Calculated properties

crystal, method, remark, result
2D heterostructure ZrS2/GeS, r2SCAN+rVV10 with HSE06 band edges, this method failed a lab check: barrier for holes, valence band offset of GeS with respect to ZrS2 1.25 eV
WSSe on Mo0.25W0.75S2, r2SCAN+rVV10 with HSE06 band edges, this method failed a lab check: barrier for holes, valence band offset of Mo0.25W0.75S2 with respect to WSSe -0.702 eV